Calculated properties

crystal & space group & system & functional & remark & result \\
\hline
CuAlTeSe & Cc & - & r2SCAN & - & Te rms displacement from equilibrium along a, ⟨u_a²⟩^(1/2), at 298 K 0.095 angstrom; u$_{rms}$(Te) along b at 298 K 0.097 angstrom; √⟨u_c²⟩ of Te at 298 K 0.099 angstrom; Se rms displacement from equilibrium along a, ⟨u_a²⟩^(1/2), at 298 K 0.096 angstrom; u$_{rms}$(Se) along b at 298 K 0.098 angstrom; √⟨u_c²⟩ of Se at 298 K 0.093 angstrom \\
Ga1 Hf2 Zn2(1 1 0) slab & Cmmm & film 4.0 angstroms in thickness & HSE12+SOC & doubtful: it includes the strain energy of another functional's geometry & γ$_{surf}$ 1.77 J/m2 \\